Computed values

Formula & Symmetry & Case & Theory & Longitudinal speed of sound in a polycrystal [km/s] & Transverse speed of sound in a polycrystal [km/s] & Elastic Debye temperature [K] \\
\hline
Pd$_{3}$Sc & Pm-3m & on the lattice of YPd3 & PET-OMAD-S (machine-learned potential) & 4.327 & 2.281 & 297.2 \\